Simulation summary

r2SCAN gives Sc2MgPd2 in Immm an imaginary part of the interband dielectric function at 0.5 eV of 49, an imaginary part of the interband dielectric function at 0.75 eV of 45, an imaginary part of the interband dielectric function at 1 eV of 38, an imaginary part of the interband dielectric function at 1.25 eV of 24, an imaginary part of the interband dielectric function at 1.5 eV of 16 and an imaginary part of the interband dielectric function at 2 eV of 11.
r2SCAN predicts that Mn3Zn in P4/mmm has an imaginary part of the interband dielectric function at 3 eV of 10 and an imaginary part of the interband dielectric function at 5 eV of 9.1.
r2SCAN+rVV10 predicts that BaAg2GaTe4 in I-42m has an imaginary part of the interband dielectric function at 3 eV of 6.1 and an imaginary part of the interband dielectric function at 5 eV of 9.9.
r2SCAN gives Sc2ZrGa6 in P6/mmm an imaginary part of the interband dielectric function at 3 eV of 21 and an imaginary part of the interband dielectric function at 5 eV of 12.
r2SCAN predicts that Mo3Mn in Pm-3n has an imaginary part of the interband dielectric function at 3 eV of 22 and an imaginary part of the interband dielectric function at 5 eV of 17.
r2SCAN gives LaIr4Ga in P6/mmm an imaginary part of the interband dielectric function at 0.5 eV of 88, an imaginary part of the interband dielectric function at 0.75 eV of 70, an imaginary part of the interband dielectric function at 1 eV of 41, an imaginary part of the interband dielectric function at 1.25 eV of 40, an imaginary part of the interband dielectric function at 1.5 eV of 34 and an imaginary part of the interband dielectric function at 2 eV of 24.
r2SCAN gives PdAsS in Pca21 an imaginary part of the interband dielectric function at 0.5 eV of 47, an imaginary part of the interband dielectric function at 0.75 eV of 27, an imaginary part of the interband dielectric function at 1 eV of 14, an imaginary part of the interband dielectric function at 1.25 eV of 13, an imaginary part of the interband dielectric function at 1.5 eV of 17 and an imaginary part of the interband dielectric function at 2 eV of 18.
r2SCAN gives Hf3Co2Ru in P4/mmm an imaginary part of the interband dielectric function at 3 eV of 19 and an imaginary part of the interband dielectric function at 5 eV of 14.